First-principles data

Within r2SCAN+rVV10, Sr5Pd2Bi5 (#12) is found to have an electrons per atom (filled shells, Pd 4d) of 9.6, a band centre from the Fermi level (filled shells, Pd 4d) of -2.49 eV, an electrons per atom (filled shells, Bi 6s) of 1.8, a band centre from the Fermi level (filled shells, Bi 6s) of -10.60 eV, an electrons per atom (filled shells, Bi 6p) of 4.2 and a band centre from the Fermi level (filled shells, Bi 6p) of -2.04 eV.

Within r2SCAN+U, RbMnP2O7 (P21/c) is found to have an electrons per atom (filled shells, Rb 4p) of 6.0, a band centre from the valence band top (filled shells, Rb 4p) of -8.66 eV, an electrons per atom (filled shells, Mn 3d) of 4.8, a band centre from the valence band top (filled shells, Mn 3d) of -3.32 eV, an electrons per atom (filled shells, P 3p) of 1.1 and a band centre from the valence band top (filled shells, P 3p) of -5.57 eV.